DFT results

Within r2SCAN, Ca2Pt4AuGe3 (P-4m2, No. 115) is found to have a n(Pt 5d) per atom summed over filled states of 9.1, a mean energy of the filled platinum 5d states measured from the Fermi level of -3.73 eV, a n(Au 5d) per atom summed over filled states of 9.7, a mean energy of the filled gold 5d states measured from the Fermi level of -4.69 eV, a n(Ge 4s) per atom summed over filled states of 1.6 and a mean energy of the filled germanium 4s states measured from the Fermi level of -9.23 eV.

Hf2Co3Ni (R-3m, No. 166) was studied in r2SCAN, where its n(Hf 5d) per atom summed over filled states equals 3.2, its mean energy of the filled hafnium 5d states measured from the Fermi level equals -2.83 eV, its n(Co 3d) per atom summed over filled states equals 7.8, its mean energy of the filled cobalt 3d states measured from the Fermi level equals -2.70 eV, its n(Ni 3d) per atom summed over filled states equals 8.8 and its mean energy of the filled nickel 3d states measured from the Fermi level equals -2.37 eV.

Within r²SCAN+rVV10, C6H4N2S2 (P21/c, No. 14) is found to have a n(S 3p) per atom summed over filled states of 3.8 and an occupied S 3p band centre relative to the VBM of -3.62 eV.

La3Ni (Pnma) was studied in r2SCAN, where its n(La 5d) per atom summed over filled states equals 2.3, its mean energy of the filled lanthanum 5d states measured from the Fermi level equals -1.28 eV, its n(La 4f) per atom summed over filled states equals 0.1, its mean energy of the filled lanthanum 4f states measured from the Fermi level equals -1.17 eV, its n(Ni 3d) per atom summed over filled states equals 8.8 and its mean energy of the filled nickel 3d states measured from the Fermi level equals -2.11 eV.

BaAgW2O8 (P-1, No. 2) was studied in r2SCAN, where its n(O 2p) per atom summed over filled states equals 4.9 and its occupied O 2p band centre relative to the VBM equals -3.23 eV.

CaSeBr (C2/m, No. 12) was studied in r²SCAN+rVV10, where its n(Se 4p) per atom summed over filled states equals 4.7, its occupied Se 4p band centre relative to the VBM equals -2.34 eV, its n(Br 4p) per atom summed over filled states equals 5.7 and its occupied Br 4p band centre relative to the VBM equals -3.16 eV.

Ba2Fe3O8 (P-1) was studied in r²SCAN+U, where its n(Ba 5p) per atom summed over filled states equals 5.9, its occupied Ba 5p band centre relative to the VBM equals -10.60 eV, its n(Fe 3d) per atom summed over filled states equals 5.7, its occupied Fe 3d band centre relative to the VBM equals -5.24 eV, its n(O 2p) per atom summed over filled states equals 5.1 and its occupied O 2p band centre relative to the VBM equals -2.42 eV.

Within r²SCAN+rVV10, LaSbAs2 (Cm) is found to have a n(As 4s) per atom summed over filled states of 1.6, a mean energy of the filled arsenic 4s states measured from the Fermi level of -10.44 eV, a n(As 4p) per atom summed over filled states of 3.6 and a mean energy of the filled arsenic 4p states measured from the Fermi level of -2.46 eV.

Within r2SCAN, AcAg2BSe4 (I222, No. 23) is found to have a n(Ag 4d) per atom summed over filled states of 9.8, an occupied Ag 4d band centre relative to the VBM of -4.85 eV, a n(Ac 6d) per atom summed over filled states of 1.8, a n(Ac 5f) per atom summed over filled states of 0.4, an occupied Ac 5f band centre relative to the VBM of -3.51 eV and a n(B 2p) per atom summed over filled states of 2.3.

Within r2SCAN, Na2Cd(SO4)2·4H2O (P21/c) is found to have a n(Cd 4d) per atom summed over filled states of 10, an occupied Cd 4d band centre relative to the VBM of -5.77 eV, a n(H 1s) per atom summed over filled states of 0.4, an occupied H 1s band centre relative to the VBM of -6.93 eV, a n(S 3p) per atom summed over filled states of 1.2 and an occupied S 3p band centre relative to the VBM of -5.68 eV.

Nb2Ru2BiAs (Pm) was studied in r2SCAN, where its n(Bi 6p) per atom summed over filled states equals 3.4, its occupied Bi 6p band centre relative to the VBM equals -3.58 eV, its n(As 4s) per atom summed over filled states equals 1.5, its occupied As 4s band centre relative to the VBM equals -11.61 eV, its n(As 4p) per atom summed over filled states equals 3.6 and its occupied As 4p band centre relative to the VBM equals -3.89 eV.

Y7Pt2S2 (Imm2, No. 44) was studied in r2SCAN, where its n(Y 4d) per atom summed over filled states equals 2.0, its mean energy of the filled yttrium 4d states measured from the Fermi level equals -2.13 eV, its n(Pt 5d) per atom summed over filled states equals 8.9, its mean energy of the filled platinum 5d states measured from the Fermi level equals -3.78 eV, its n(S 3p) per atom summed over filled states equals 4.7 and its mean energy of the filled sulfur 3p states measured from the Fermi level equals -4.95 eV.

Within r2SCAN, Zr10IrSb5 (I422, No. 97) is found to have a n(Zr 4d) per atom summed over filled states of 3.2, a mean energy of the filled zirconium 4d states measured from the Fermi level of -1.84 eV, a n(Ir 5d) per atom summed over filled states of 7.9, a mean energy of the filled iridium 5d states measured from the Fermi level of -3.10 eV, a n(Sb 5s) per atom summed over filled states of 1.4 and a mean energy of the filled antimony 5s states measured from the Fermi level of -10.36 eV.

Lu5GaS9 (P-1) was studied in r2SCAN, where its n(Lu 5d) per atom summed over filled states equals 1.8, its n(Lu 4f) per atom summed over filled states equals 14, its occupied Lu 4f band centre relative to the VBM equals -3.85 eV, its n(Ga 4s) per atom summed over filled states equals 0.9, its occupied Ga 4s band centre relative to the VBM equals -7.23 eV and its n(Ga 4p) per atom summed over filled states equals 1.6.

Ba2RhPd3Ge4 (P-4m2, No. 115) was studied in r2SCAN, where its n(Ba 5p) per atom summed over filled states equals 6.0, its mean energy of the filled barium 5p states measured from the Fermi level equals -13.28 eV, its n(Rh 4d) per atom summed over filled states equals 8.4, its mean energy of the filled rhodium 4d states measured from the Fermi level equals -2.56 eV, its n(Pd 4d) per atom summed over filled states equals 9.3 and its mean energy of the filled palladium 4d states measured from the Fermi level equals -3.40 eV.

Within r²SCAN+rVV10, Sc5Sb4Te (I4/m, No. 87) is found to have a n(Sc 3d) per atom summed over filled states of 1.8, a mean energy of the filled scandium 3d states measured from the Fermi level of -2.67 eV, a n(Sb 5s) per atom summed over filled states of 1.6, a mean energy of the filled antimony 5s states measured from the Fermi level of -9.78 eV, a n(Sb 5p) per atom summed over filled states of 4.0 and a mean energy of the filled antimony 5p states measured from the Fermi level of -2.90 eV.

Ba2AgP3 (Fmmm, No. 69) was studied in r²SCAN+rVV10, where its n(Ba 5p) per atom summed over filled states equals 6.0, its mean energy of the filled barium 5p states measured from the Fermi level equals -13.30 eV, its n(Ag 4d) per atom summed over filled states equals 9.7, its mean energy of the filled silver 4d states measured from the Fermi level equals -5.27 eV, its n(P 3p) per atom summed over filled states equals 4.2 and its mean energy of the filled phosphorus 3p states measured from the Fermi level equals -2.53 eV.

Sc4Co2Rh (R-3m, No. 166) was studied in r2SCAN, where its n(Sc 3d) per atom summed over filled states equals 1.9, its mean energy of the filled scandium 3d states measured from the Fermi level equals -1.60 eV, its n(Co 3d) per atom summed over filled states equals 8.0, its mean energy of the filled cobalt 3d states measured from the Fermi level equals -1.44 eV, its n(Rh 4d) per atom summed over filled states equals 8.4 and its mean energy of the filled rhodium 4d states measured from the Fermi level equals -2.74 eV.

AgV4S8 (F-43m) was studied in r2SCAN, where its n(Ag 4d) per atom summed over filled states equals 9.6, its mean energy of the filled silver 4d states measured from the Fermi level equals -3.96 eV, its n(V 3d) per atom summed over filled states equals 3.7, its mean energy of the filled vanadium 3d states measured from the Fermi level equals -2.35 eV, its n(S 3p) per atom summed over filled states equals 4.6 and its mean energy of the filled sulfur 3p states measured from the Fermi level equals -3.26 eV.

URuGa5 (P4/mmm, No. 123) was studied in r2SCAN, where its n(Ga 4s) per atom summed over filled states equals 1.0, its mean energy of the filled gallium 4s states measured from the Fermi level equals -6.18 eV, its n(Ga 4p) per atom summed over filled states equals 1.8 and its mean energy of the filled gallium 4p states measured from the Fermi level equals -3.12 eV.

C14H17N3O3 (P-1) was studied in r²SCAN+rVV10, where its n(N 2p) per atom summed over filled states equals 2.8 and its occupied N 2p band centre relative to the VBM equals -5.56 eV.

Within r2SCAN, Mg3SnN (Pm-3m, No. 221) is found to have a n(Sn 5s) per atom summed over filled states of 1.8, a mean energy of the filled tin 5s states measured from the Fermi level of -7.49 eV, a n(Sn 5p) per atom summed over filled states of 4.1, a mean energy of the filled tin 5p states measured from the Fermi level of -2.22 eV, a n(N 2p) per atom summed over filled states of 5.0 and a mean energy of the filled nitrogen 2p states measured from the Fermi level of -3.17 eV.

Within r2SCAN, Sr2Cu5Zn5 (Pmmm) is found to have a n(Cu 3d) per atom summed over filled states of 9.8, a mean energy of the filled copper 3d states measured from the Fermi level of -3.13 eV, a n(Zn 3d) per atom summed over filled states of 10 and a mean energy of the filled zinc 3d states measured from the Fermi level of -7.52 eV.

CsCeCr2O8 (C2/m, No. 12) was studied in r²SCAN+U, where its n(Cs 5p) per atom summed over filled states equals 6.0, its occupied Cs 5p band centre relative to the VBM equals -8.26 eV, its n(Ce 5d) per atom summed over filled states equals 1.0, its occupied Ce 5d band centre relative to the VBM equals -5.35 eV, its n(Ce 4f) per atom summed over filled states equals 1.2 and its occupied Ce 4f band centre relative to the VBM equals -0.31 eV.

HfGa2 (Imma, No. 74) was studied in r2SCAN, where its n(Hf 5d) per atom summed over filled states equals 3.2, its mean energy of the filled hafnium 5d states measured from the Fermi level equals -2.57 eV, its n(Ga 4s) per atom summed over filled states equals 0.9, its mean energy of the filled gallium 4s states measured from the Fermi level equals -7.82 eV, its n(Ga 4p) per atom summed over filled states equals 2.2 and its mean energy of the filled gallium 4p states measured from the Fermi level equals -4.22 eV.

Pd6SnAs (P4/mmm, No. 123) was studied in r2SCAN, where its n(Pd 4d) per atom summed over filled states equals 9.3, its mean energy of the filled palladium 4d states measured from the Fermi level equals -3.05 eV, its n(Sn 5s) per atom summed over filled states equals 1.4, its mean energy of the filled tin 5s states measured from the Fermi level equals -8.00 eV, its n(Sn 5p) per atom summed over filled states equals 2.4 and its mean energy of the filled tin 5p states measured from the Fermi level equals -4.64 eV.

YMnC2 (Amm2, No. 38) was studied in r2SCAN, where its n(Y 4d) per atom summed over filled states equals 2.0, its mean energy of the filled yttrium 4d states measured from the Fermi level equals -3.52 eV, its n(Mn 3d) per atom summed over filled states equals 5.6, its mean energy of the filled manganese 3d states measured from the Fermi level equals -2.72 eV, its n(C 2p) per atom summed over filled states equals 3.3 and its mean energy of the filled carbon 2p states measured from the Fermi level equals -4.86 eV.

Within r²SCAN+rVV10, C14H40N12O12Pt2 (P-1, No. 2) is found to have a n(Pt 5d) per atom summed over filled states of 8.6, an occupied Pt 5d band centre relative to the VBM of -1.01 eV, a n(C 2p) per atom summed over filled states of 2.9, an occupied C 2p band centre relative to the VBM of -5.06 eV, a n(O 2p) per atom summed over filled states of 4.5 and an occupied O 2p band centre relative to the VBM of -3.18 eV.

Within r2SCAN, K4Pa3UN8 (R-3m) is found to have a n(U 6d) per atom summed over filled states of 1.8, an occupied U 6d band centre relative to the VBM of -3.26 eV, a n(U 5f) per atom summed over filled states of 2.7, an occupied U 5f band centre relative to the VBM of -1.36 eV, a n(N 2p) per atom summed over filled states of 3.9 and an occupied N 2p band centre relative to the VBM of -2.62 eV.

YScNb2Ge2 (P4mm, No. 99) was studied in r2SCAN, where its n(Y 4d) per atom summed over filled states equals 2.1, its mean energy of the filled yttrium 4d states measured from the Fermi level equals -2.06 eV, its n(Sc 3d) per atom summed over filled states equals 1.7, its mean energy of the filled scandium 3d states measured from the Fermi level equals -1.55 eV, its n(Nb 4d) per atom summed over filled states equals 4.3 and its mean energy of the filled niobium 4d states measured from the Fermi level equals -1.99 eV.

Fe2GeI8 (C2/m, No. 12) was studied in r²SCAN+U+rVV10, where its n(Fe 3d) per atom summed over filled states equals 6.1, its occupied Fe 3d band centre relative to the VBM equals -5.66 eV, its n(Ge 4s) per atom summed over filled states equals 2.0, its occupied Ge 4s band centre relative to the VBM equals -6.48 eV, its n(Ge 4p) per atom summed over filled states equals 1.9 and its n(I 5p) per atom summed over filled states equals 5.3.

BiCuNiSe3 (P212121, No. 19) was studied in r2SCAN, where its n(Bi 6s) per atom summed over filled states equals 1.9, its occupied Bi 6s band centre relative to the VBM equals -10.86 eV, its n(Bi 6p) per atom summed over filled states equals 2.5, its n(Cu 3d) per atom summed over filled states equals 9.7, its occupied Cu 3d band centre relative to the VBM equals -2.16 eV and its n(Ni 3d) per atom summed over filled states equals 8.8.